When Sc2RuCd2 (space group I4/mmm) (with the lattice vectors of Sc2RuZn2) is calculated with r²SCAN, the average distance from each atom to its closest neighbor is 2.738 angstrom and the average Cd-site bond length (14 nearest neighbors) is 3.025 angstrom.
When SrHfWO6 (space group P-31c) (temp. 600 K) is calculated with r²SCAN, the median MFP of heat-carrying phonons is 12 nm, the median velocity of the phonons responsible for heat conduction is 2.3 km s⁻¹ and the κ-weighted median phonon relaxation time is 4.3 ps.